r²SCAN with HSE06 band edges run on HfB2 deposited on GaSb (100) (remark: this method failed a lab check: a barrier's change between two contacts on one III–V crystal; this method failed a lab check: a barrier's change between two nitrides or other such compounds on Si or Ge) finished: electron barrier = 0.499 eV, hole barrier = 0.0382 eV
r²SCAN+rVV10 with HSE06 band edges run on TiN (001) coating on quartz-structured SiO2 (0001) finished: electron barrier = 0.71 eV